Computed values

Formula & Space group & Functional & Size of the Ge NMR quadrupolar coupling CQ [MHz] & Highest zero-field quadrupole resonance frequency of the Ge nuclei [MHz] \\
\hline
Pr₂InGe₂ & P4/mbm & DFT (r2SCAN) & 51.4 & 8.56 \\